First-principles data

crystal  symmetry  case  functional  remark  result
SbSe$_2$  P-3m1, #164  -  r²SCAN+rVV10  -  imaginary part of the dielectric constant due to interband transitions at 0.5 eV 0.00; imaginary part of the dielectric constant due to interband transitions at 0.75 eV 0.00; imaginary part of the dielectric constant due to interband transitions at 1 eV 0.48; imaginary part of the dielectric constant due to interband transitions at 1.25 eV 3.9; imaginary part of the dielectric constant due to interband transitions at 1.5 eV 11; imaginary part of the dielectric constant due to interband transitions at 2 eV 4.5
NiCu$_3$O$_6$  C2/m, #12  -  HSE06 hybrid DFT  -  ΔH$_f$ -0.5 eV atom⁻¹
IrMnCuO$_6$  C2/c, #15  -  HSE06 hybrid DFT  -  largest sphere-integrated Mn moment magnitude 2.57 μ_B; largest sphere-integrated Ir moment magnitude 1.09 μ_B; largest sphere-integrated Cu moment magnitude 0.78 μ_B; largest sphere-integrated O moment magnitude 0.22 μ_B
Sr4HfTi3O12  Cmmm  holes  r²SCAN + SOC  -  S at carrier concentration 1e+18 cm⁻³ and T = 900 K 844 μV K⁻¹; S at carrier concentration 1e+19 cm⁻³ and T = 900 K 646 μV K⁻¹; S at carrier concentration 1e+20 cm⁻³ and T = 900 K 447 μV K⁻¹; S at carrier concentration 1e+21 cm⁻³ and T = 900 K 250 μV K⁻¹
TaCoTe$_2$  P3m1, #156  electrons as charge carriers  HSE06 + SOC  -  peak relaxation-time-normalized power factor at 300 K 36 ×10¹⁰ W/(m K² s); peak relaxation-time-normalized power factor at 600 K 72 ×10¹⁰ W/(m K² s); peak relaxation-time-normalized power factor at 900 K 88 ×10¹⁰ W/(m K² s)
scandium(III) selenide  Fddd, #70  Dy$_{Sc}$ defect, Wyckoff site 16g, x = 0.12, y = 0.12, z = 0.38, growth conditions minimizing the defect's E$_{form}$  r²SCAN with HSE06 band edges  -  ΔE$_f$(q = 0) with the Fermi energy at the VBM 0.16 eV
AlCr  Fd-3m, #227  -  DFT (PBEsol)  -  lattice parameter a 5.873 angstrom; ρ 5.178 g/cm3; average nearest-neighbor distance ⟨d$_{NN}$⟩ 2.543 angstrom; minimum first-shell coordination distance d$_{min}$ of Al 2.543 angstrom; largest Al–ligand distance in the first coordination shell 2.543 angstrom
ZnTmCsTe$_3$  Cmcm, #63  N$_{Te}$ defect, 8f site at (0, 0.38, 0.55), most favorable growth conditions for the defect  r²SCAN+rVV10 with HSE06 band edges  further charges may be stable  ΔE$_f$(q = +1) with the Fermi energy at the VBM 2.32 eV; ΔE$_f$(q = -1) with the Fermi energy at the VBM 2.54 eV
In$_3$PtLa$_3$Ge$_2$  P-62m, #189  -  r2SCAN meta-GGA  -  electronic density of states N(E$_F$) with SO coupling 0.47 per eV per atom
Ga$_5$P$_3$Se$_2$S  Pmm2, #25  -  r²SCAN shifted to the HSE06 gap  -  long-wavelength refractive index 2.74; ε$_∞$ 7.51; n at 589 nm 2.96; long-wavelength Δn 0.014; Δn(589 nm) 0.008; direct-transition absorption onset at α = 1 × 10⁴ cm⁻¹ 2.79 eV
Sr$_2$OTe  P4/nmm, #129  -  r²SCAN+rVV10  without LO-TO splitting  top zone-centre optical mode 402 cm⁻¹
ScCs$_3$Cl$_6$  C2/c, #15  -  r²SCAN+rVV10  -  effective electron mass in the b direction 5.0 m0; effective mass of electrons at an angle of 4° to the crystallographic c axis 32 m0